We ran r²SCAN+rVV10 on cubic ScTiFe4 in F-43m (remark: doubtful) and found that its unit cell volume (24 atoms) is 331.7 Å³.
When rhombohedral Ag3AsS3 in R3c is calculated with r²SCAN+rVV10, the unit cell volume (hexagonal axes) is 877.0 Å³, the number of atoms in the cell is 42 and the volume per atom is 20.88 Å³.
When tetragonal Ta2WNi in P4/mmm is calculated with vdW-DF3-opt1, the unit cell volume (4 atoms) is 61.71 Å³.
When tetragonal Fe2IrPt in I4/mmm is calculated with r2SCAN, the unit cell volume (8 atoms) is 108.8 Å³ and the volume per atom is 13.60 Å³.
We ran r²SCAN-L on orthorhombic CaGe in Cmcm and found that its unit cell volume is 195.6 Å³ and its number of atoms in the cell is 8.
When cubic KSrSb in F-43m is calculated with PBEsol, the unit cell volume (Z = 4) is 498.2 Å³.
We ran PET-MAD-S 1.6 (machine-learned potential) on tetragonal CuAl in P4/mmm (remark: doubtful: it relaxed to a cell whose proportions differ from the given one's by over 8%) and found that its unit cell volume is 25.88 Å³ and its number of atoms in the cell is 2.
We ran HSE06 on tetragonal Fe2MoO4 in P4122 and found that its unit cell volume is 313.0 Å³ and its number of atoms in the cell is 28.
We ran BLYP on rhombohedral InF3 in R-3c and found that its unit cell volume (hexagonal axes, 24 atoms) is 416.2 Å³.
When monoclinic MgZn2HgSe4 in C2 is calculated with r2SCAN, the unit cell volume is 402.2 Å³, the number of formula units Z is 2 and the volume per atom is 25.14 Å³.
We ran vdW-DF-cx on hexagonal CrH in P63/mmc and found that its unit cell volume (4 atoms) is 26.20 Å³.
We ran r2SCAN on Hf5B2 in P-6m2 and found that its unit cell volume (7 atoms) is 120.0 Å³.
We ran HSEsol on Zn2GeTe4 in I-4 and found that its unit cell volume is 407.7 Å³ and its number of atoms in the cell is 14.
When hexagonal Ba7SrO8 in P-6m2 is calculated with PET-OMAD-S (machine-learned potential), the unit cell volume is 315.4 Å³ and the number of formula units Z is 1.
We ran r2SCAN on cubic Cs2AcPuO6 in Fm-3m and found that its unit cell volume is 744.0 Å³ and its number of formula units Z is 4.
We ran PBE on rhombohedral TlBiS2 in R-3m and found that its unit cell volume (hexagonal axes, Z = 3) is 334.1 Å³.
When monoclinic BaSr3Pb4 in Cm is calculated with PET-MAD-S 1.6 (machine-learned potential), the unit cell volume (16 atoms) is 611.0 Å³ and the volume per atom is 38.19 Å³.
When Zr3TiN in Pm-3m is calculated with WC, the unit cell volume is 88.77 Å³ and the number of formula units Z is 1.
When cubic Cs2KGdAt6 in Fm-3m is calculated with r²SCAN+rVV10, the unit cell volume is 2134 Å³ and the number of atoms in the cell is 40.
When tetragonal SnS2 in I-42d is calculated with LDA, the unit cell volume (Z = 4) is 299.5 Å³.
We ran r2SCAN on LiCaSn4 in P4/mmm and found that its unit cell volume (12 atoms) is 297.5 Å³.
When cubic Cd3GaC in Pm-3m is calculated with LDA, the unit cell volume is 92.42 Å³ and the number of formula units Z is 1.
We ran r2SCAN on cubic HfWIn4 in F-43m and found that its unit cell volume (24 atoms) is 500.6 Å³.
We ran SevenNet-0 (machine-learned potential) on hexagonal Mn2P in P-62m and found that its unit cell volume (9 atoms) is 104.6 Å³ and its volume per atom is 11.62 Å³.